{"compound": "La2MoO6", "space_group": "I41/acd", "method": "r2SCAN", "total magnetic moment [μB per formula unit]": 0.00}
{"compound": "SrTi2Si2", "space_group": "P-3m1", "method": "r2SCAN", "remark": "another spin order may be lower", "magnetic moment [μB per formula unit]": 2.00}
{"compound": "TlSbF8", "space_group": "P21", "method": "r2SCAN+rVV10", "net moment [μB/formula unit]": 0.00}
{"compound": "Al5AsO9", "space_group": "Cmc21", "method": "r2SCAN+rVV10", "magnetic moment [μB per formula unit]": 0.00}